DFT results

Crystal	Symmetry	Functional	Result
monoclinic Ga7BN8	Cm, monoclinic	r²SCAN	peak center of the strongest Raman line 670 cm^-1; percent of the area under the Raman spectrum due to the strongest band 12; scattering efficiency of the strongest Raman line 89 ×10⁻⁹ per cm per sr; total Raman scattering efficiency S 710 ×10⁻⁹ per cm per sr; Tr(ε_∞)/3 5.44
SrGa2Sb2O7	R32	r²SCAN	peak center of the strongest Raman line 594 cm^-1; percent of the area under the Raman spectrum due to the strongest band 26; scattering efficiency of the strongest Raman line 140 ×10⁻⁹ per cm per sr; total Raman scattering efficiency S 520 ×10⁻⁹ per cm per sr; Tr(ε_∞)/3 3.43
trigonal CaMg2Sb2	P-3m1, trigonal	r²SCAN+rVV10 and r²SCAN	peak center of the strongest Raman line 124 cm^-1; percent of the area under the Raman spectrum due to the strongest band 44; scattering efficiency of the strongest Raman line 1600 ×10⁻⁹ per cm per sr; total Raman scattering efficiency S 3700 ×10⁻⁹ per cm per sr; Tr(ε_∞)/3 8.91
tetragonal Sr3GeO5	I4cm, tetragonal	r²SCAN	peak center of the strongest Raman line 788 cm^-1; percent of the area under the Raman spectrum due to the strongest band 45; scattering efficiency of the strongest Raman line 110 ×10⁻⁹ per cm per sr; total Raman scattering efficiency S 240 ×10⁻⁹ per cm per sr; Tr(ε_∞)/3 3.41
BaAu2F8	I-4	r²SCAN	peak center of the strongest Raman line 582 cm^-1; percent of the area under the Raman spectrum due to the strongest band 16; scattering efficiency of the strongest Raman line 100 ×10⁻⁹ per cm per sr; total Raman scattering efficiency S 650 ×10⁻⁹ per cm per sr; Tr(ε_∞)/3 2.59
tetragonal Ho2Be2SiO7	P-42_1m, tetragonal	r²SCAN	peak center of the strongest Raman line 929 cm^-1; percent of the area under the Raman spectrum due to the strongest band 16; Tr(ε_∞)/3 3.39
orthorhombic Ba4MgSi2N6	Fddd, orthorhombic	r²SCAN	peak center of the strongest Raman line 125 cm^-1; percent of the area under the Raman spectrum due to the strongest band 13; scattering efficiency of the strongest Raman line 150 ×10⁻⁹ per cm per sr; total Raman scattering efficiency S 1200 ×10⁻⁹ per cm per sr; Tr(ε_∞)/3 5.43
tetragonal Al2GeSe	I-42d, tetragonal	r²SCAN	peak center of the strongest Raman line 310 cm^-1; percent of the area under the Raman spectrum due to the strongest band 68; scattering efficiency of the strongest Raman line 4500 ×10⁻⁹ per cm per sr; total Raman scattering efficiency S 6700 ×10⁻⁹ per cm per sr; Tr(ε_∞)/3 9.22